Computed values

r2SCAN gives MgTiZn₂ (Fm3̄m) a unit cell volume (Z = 4) of 253.9 Å³.

PBEsol gives Fe₃CoPt₂Ni₂ (Pmmm) a unit cell volume (Z = 1) of 96.21 Å³ and a volume per atom of 12.03 Å³.

r2SCAN predicts that Gd₂MoO₅ (Cm) has a unit cell volume of 1308 Å³ and a number of atoms in the cell of 96.

r2SCAN gives ZrFe₂Cu (I4/mmm) a unit cell volume of 236.6 Å³ and a number of atoms in the cell of 16.

PET-OMat-S+D3(BJ) (machine-learned potential) gives SnGeSSe₃ (P3m1) a unit cell volume (6 atoms) of 139.7 Å³ and a volume per atom of 23.29 Å³.

r2SCAN+rVV10 predicts that InIBr₂ (P1̄) has a unit cell volume (Z = 2) of 273.3 Å³.

PBEsol gives Nb₂P (Pnma) a unit cell volume (Z = 4) of 185.5 Å³ and a volume per atom of 15.46 Å³.

r2SCAN+rVV10 predicts that In₂₄VSi₁₁S₃₆ (P1) has a unit cell volume (72 atoms) of 1807 Å³.

rev-vdW-DF2 gives VSn₂TaSe₈ (P2/m) a unit cell volume (Z = 1) of 287.1 Å³.

PBEsol predicts that Mg₂BiSbO₆ (R3̄) has a unit cell volume (hexagonal axes, 30 atoms) of 396.3 Å³ and a volume per atom of 13.21 Å³.

MS1 predicts that Fr₂KYCl₆ (Fm3̄m) has a unit cell volume (40 atoms) of 1456 Å³.

PBEsol predicts that BaTiF6 (Fm-3m) has a unit cell volume (32 atoms) of 700.7 Å³.

r2SCAN+SOC gives LaLu₂NO₂ (P3̄m1) a unit cell volume of 85.97 Å³ and a number of formula units Z of 1.

PBEsol gives LuScTi2O7 (C2/m) a unit cell volume of 594.9 Å³ and a number of atoms in the cell of 44.

r2SCAN predicts that La4Zn4AlIn3 (Pm) has a unit cell volume of 298.2 Å³ and a number of formula units Z of 1.

r2SCAN+rVV10 gives CsTl₂IF₂ (P2₁/m) a unit cell volume of 362.3 Å³ and a number of formula units Z of 2.

PBEsol predicts that TeGeO₄ (Cmmm) has a unit cell volume (Z = 2) of 142.7 Å³.

r2SCAN-L predicts that zinc-blende magnesium selenide has a unit cell volume (Z = 4) of 207.3 Å³.

rev-vdW-DF2 gives MoReTe₄ (P6̄m2) a unit cell volume of 152.9 Å³ and a number of formula units Z of 1.

r2SCAN+rVV10 gives PbAs₂O₆ (P3̄1m) a unit cell volume of 113.2 Å³ and a number of formula units Z of 1.

r2SCAN gives DyCo2B2 (I4/mmm) a unit cell volume (Z = 2) of 116.4 Å³.

PBEsol gives TaCrMo4C4 (P2/m) a unit cell volume of 112.4 Å³, a number of formula units Z of 1 and a volume per atom of 11.24 Å³.

r2SCAN+rVV10 gives Nd₃C₁₈Se₂F₅ (P1) a unit cell volume (28 atoms) of 350.3 Å³.

r2SCAN+rVV10 predicts that Cs₃At₂Br (P3̄m1) has a unit cell volume of 331.7 Å³, a number of formula units Z of 1 and a volume per atom of 55.28 Å³.